| crystal | symmetry | functional | result |
|---|---|---|---|
| C₁₀H₅BrCl₂N₂ | #4 | r2SCAN+rVV10 | pressure coefficient of the band gap dE_g/dP -143 meV/GPa; calculated band gap volume deformation potential 1.77 eV; calculated slope of the minimum direct gap vs. ln(V/V0) 1.75 eV; modulus of hydrostatic compression 12.4 GPa |
| CrO₃ | #14 | r2SCAN+rVV10 | pressure coefficient of the band gap dE_g/dP -12.6 meV/GPa; calculated band gap volume deformation potential 0.15 eV; calculated slope of the minimum direct gap vs. ln(V/V0) 0.12 eV; modulus of hydrostatic compression 11.6 GPa |
| Cu3VO4 | I-42m | r²SCAN | pressure coefficient of the band gap dE_g/dP 10.9 meV/GPa; calculated band gap volume deformation potential -1.46 eV; calculated slope of the minimum direct gap vs. ln(V/V0) -1.51 eV; modulus of hydrostatic compression 134 GPa |
| YAgSeS | Cmm2 | r²SCAN | pressure coefficient of the band gap dE_g/dP -9.8 meV/GPa; calculated band gap volume deformation potential 0.63 eV; calculated slope of the minimum direct gap vs. ln(V/V0) 0.63 eV; modulus of hydrostatic compression 64.6 GPa |
| Y₂GeCl₂ | #164 | r2SCAN+rVV10 | pressure coefficient of the band gap dE_g/dP -65.9 meV/GPa; calculated band gap volume deformation potential 1.78 eV; calculated slope of the minimum direct gap vs. ln(V/V0) 1.41 eV; modulus of hydrostatic compression 27.0 GPa |
| NiFeSe4 | P21/c | r²SCAN | pressure coefficient of the band gap dE_g/dP -58.7 meV/GPa; calculated band gap volume deformation potential 5.32 eV; calculated slope of the minimum direct gap vs. ln(V/V0) 5.46 eV; d ln μ/d ln V of the magnetic moment μ 1.78; modulus of hydrostatic compression 90.6 GPa |
| Cs2LiInCl6 | R-3m | r2SCAN+rVV10 | pressure coefficient of the band gap dE_g/dP 71.4 meV/GPa; calculated band gap volume deformation potential -1.67 eV; calculated slope of the minimum direct gap vs. ln(V/V0) -1.67 eV; modulus of hydrostatic compression 23.4 GPa |
| Ba₃Sn₂ | #96 | r²SCAN | pressure coefficient of the band gap dE_g/dP 25.3 meV/GPa; calculated band gap volume deformation potential -0.70 eV; calculated slope of the minimum direct gap vs. ln(V/V0) -0.73 eV; modulus of hydrostatic compression 27.8 GPa |
| Mg₂Ge₃O₈ | #12 | r²SCAN | pressure coefficient of the band gap dE_g/dP 52.7 meV/GPa; calculated band gap volume deformation potential -8.36 eV; calculated slope of the minimum direct gap vs. ln(V/V0) -7.75 eV; modulus of hydrostatic compression 158 GPa |
| TiMnRhGa | #119 | r²SCAN | pressure coefficient of the band gap dE_g/dP -2.4 meV/GPa; calculated band gap volume deformation potential 0.37 eV; calculated slope of the minimum direct gap vs. ln(V/V0) 0.63 eV; d ln μ/d ln V of the magnetic moment μ 0.79; modulus of hydrostatic compression 154 GPa |
| Ag₂SiSe₃ | #14 | r²SCAN | pressure coefficient of the band gap dE_g/dP 42.9 meV/GPa; calculated band gap volume deformation potential -1.53 eV; calculated slope of the minimum direct gap vs. ln(V/V0) -1.26 eV; modulus of hydrostatic compression 35.6 GPa |
| C8H10Cu2F4N4O2 | P21/c | r2SCAN+rVV10 | pressure coefficient of the band gap dE_g/dP -54.0 meV/GPa; calculated band gap volume deformation potential 1.64 eV; calculated slope of the minimum direct gap vs. ln(V/V0) 1.63 eV; d ln μ/d ln V of the magnetic moment μ 0.02; modulus of hydrostatic compression 30.4 GPa |